{"compound": "monoclinic BaSrMgGa2Sb4", "space_group": "No. 8", "method": "r2SCAN meta-GGA", "unit-cell volume [Å³]": 527.0, "number of atoms in the cell": 18}
{"compound": "rhombohedral MnIr2Sn4", "space_group": "No. 166", "method": "vdW-DF-cx", "remark": "not the ground state", "unit-cell volume (hexagonal axes, Z = 3) [Å³]": 400.9, "volume per atom [Å³]": 19.09}
{"compound": "tetragonal Mn4PtPd2Ni3", "space_group": "No. 99", "method": "DFT (PBEsol)", "unit-cell volume (10 atoms) [Å³]": 129.2}
{"compound": "monoclinic Ca3La6B2CSn3", "space_group": "No. 12", "method": "PET-OMAD-S (machine-learned potential)", "unit-cell volume (30 atoms) [Å³]": 817.5}
{"compound": "tetragonal NiCo2Pd", "space_group": "No. 99", "method": "r2SCAN meta-GGA", "unit-cell volume [Å³]": 47.37, "number of formula units Z": 1, "volume per atom [Å³]": 11.84}
{"compound": "tetragonal DyY2O4Cl", "space_group": "No. 123", "method": "SevenNet-0 (machine-learned potential)", "unit-cell volume (Z = 1) [Å³]": 137.0}
{"compound": "monoclinic Mg2CdHgZnS5", "space_group": "No. 8", "method": "PET-OMat-S (machine-learned potential)", "unit-cell volume [Å³]": 475.2, "number of formula units Z": 2, "volume per atom [Å³]": 23.76}
{"compound": "tetragonal Y2SO6", "space_group": "No. 121", "method": "MACE-MPA-0 (machine-learned potential)", "unit-cell volume (18 atoms) [Å³]": 234.5}
{"compound": "orthorhombic Ag4Bi2O5", "space_group": "No. 52", "method": "r2SCANh", "unit-cell volume [Å³]": 729.5, "number of atoms in the cell": 44, "volume per atom [Å³]": 16.58}
{"compound": "monoclinic Ni2Cu3", "space_group": "No. 12", "method": "SevenNet-0 (machine-learned potential)", "unit-cell volume [Å³]": 113.1, "number of formula units Z": 2}
{"compound": "tetragonal Ti4IrCu", "space_group": "No. 123", "method": "r2SCAN+SOC", "unit-cell volume (Z = 1) [Å³]": 92.04}
{"compound": "Ga4TeSe2S", "space_group": "P3m1", "method": "DFT-LDA", "unit-cell volume (8 atoms) [Å³]": 191.9}
{"compound": "hexagonal WSnS4", "space_group": "No. 187", "method": "r2SCAN+rVV10", "unit-cell volume [Å³]": 121.2, "number of formula units Z": 1}
{"compound": "LiMnSb", "space_group": "P4/nmm", "method": "DFT (PBEsol)", "remark": "not the ground state", "unit-cell volume [Å³]": 124.9, "number of formula units Z": 2}
{"compound": "GePbN2O", "space_group": "Cm", "method": "PBEsol+D3(BJ)", "remark": "doubtful: it relaxed to a cell whose proportions differ from the given one's by over 8%", "unit-cell volume (20 atoms) [Å³]": 308.6, "volume per atom [Å³]": 15.43}
{"compound": "monoclinic Cu2SiH2S4", "space_group": "No. 5", "method": "HSEsol", "unit-cell volume [Å³]": 278.3, "number of atoms in the cell": 18, "volume per atom [Å³]": 15.46}
{"compound": "orthorhombic Ru2Ni4CoCu", "space_group": "No. 21", "method": "MACE-MPA-0 (machine-learned potential)", "unit-cell volume [Å³]": 190.4, "number of formula units Z": 2}
{"compound": "gamma-CuBr", "space_group": "F-43m", "method": "PBEsol+U", "unit-cell volume [Å³]": 175.6, "number of atoms in the cell": 8, "volume per atom [Å³]": 21.95}
{"compound": "CuAsN2", "space_group": "C2", "method": "DFT (PBEsol)", "unit-cell volume (32 atoms) [Å³]": 367.5}
{"compound": "triclinic Hg2CdZnSeS3", "space_group": "No. 1", "method": "r2SCAN+rVV10", "unit-cell volume [Å³]": 195.9, "number of formula units Z": 1}
{"compound": "orthorhombic ordered Ga0.5Al0.5N", "space_group": "No. 33", "method": "HSE06 hybrid DFT", "unit-cell volume (16 atoms) [Å³]": 173.9}
{"compound": "monoclinic Cd5HgSe3Te3", "space_group": "No. 8", "method": "Stillinger-Weber (force field)", "unit-cell volume (24 atoms) [Å³]": 738.8}
{"compound": "rhombohedral LaPt2Al", "space_group": "No. 166", "method": "PET-OMAD-S (machine-learned potential)", "unit-cell volume (hexagonal axes) [Å³]": 246.4, "number of formula units Z": 3}
{"compound": "orthorhombic lutetium orthovanadate", "space_group": "No. 63", "method": "SevenNet-0 (machine-learned potential)", "unit-cell volume [Å³]": 352.9, "number of formula units Z": 4}